Calculations on ordered Ba0.5Sr0.5Al2O4 in P1 with r²SCAN yield an εs of 10.9.
With r²SCAN+rVV10, we obtain for the (112) face of Tl9BiTe6 in I4/m a surface energy γ of 0.36 J/m^2.
Calculations on a Dy atom occupying a Zn lattice site in Zn2WO4 in C2/c (at the defect's most favorable μ limit) with r²SCAN with HSE06 band edges (remark: further charges may be stable) yield an E_form at the VBM (q = +1) of 2.02 eV, an E_form at the VBM (q = -1) of 4.41 eV, an E_form at the VBM (q = -2) of 5.82 eV and an E_form at the VBM (q = -3) of 7.06 eV.
With r²SCAN+rVV10, we obtain for BaCuSbTe3 in P21/m a Pugh's ratio B/G of 1.75, a longitudinal sound velocity of 3.26 km s⁻¹, a transverse speed of sound of 1.86 km s⁻¹, an average sound velocity of 2.06 km s⁻¹, a TD of 193 K and a theoretical minimum κL of 0.38 W/(m K).
With r²SCAN, we obtain for Ho4FeGa12 in Im-3m (remark: 4f moments left out) a d(log moment)/d(log volume) of 1.20 and a hydrostatic bulk modulus of 85.5 GPa.
Calculations on B6As(10-11) (R-3m) on an InAs(110) (F-43m) substrate with r²SCAN+rVV10 with HSE06 band edges yield a VBO (B6As − InAs) of -1.03 eV and a CBO (B6As − InAs) of 2.07 eV.
Calculations on strontium pyrovanadate in P-1 (at T = 300 K) with r²SCAN yield a 50% thermal conductivity accumulation frequency at 100 nm grain size of 60 cm^-1 and a 90% thermal conductivity accumulation frequency at 100 nm grain size of 268 cm^-1.
Calculations on Fm-3m ZrO2(111) on monolayer MoS2 with r²SCAN+rVV10 (remark: an idealized interface; this method failed its lab check) yield a clamped-ion inverse interface capacitance of 10.3 m²/F and a ΔEOT in the optical (ion-clamped) limit of 3.5 angstrom.
With MACE-MPA-0 (machine-learned potential), we obtain for MgCu5 in P-62m a lowest zone-center optical phonon frequency (negative if imaginary) of 107.5 cm^-1.
With r²SCAN, we obtain for SrZn2Ga6 in P4/mmm a colour parameter L* of 90, a colour parameter a* of 0.00, a yellowness (b*) of -1 and a CIELAB chroma C* of 1.
With r²SCAN, we obtain for Ca4Zn3Si in Pmm2 a principal EFG component Vzz at the Si site of -1.76 ×10²¹ V/m² and a ηQ(Si) of 0.19.
Calculations on RbBiS2 in R-3m (at T = 300 K) with r²SCAN+rVV10 yield a size of cubic forces relative to harmonic forces in per cent for classical thermal motion of 22, a 4ph percentage of the scattering rate of heat-carrying modes of 16 and a percentage contribution of tunneling to thermal conductivity of 11.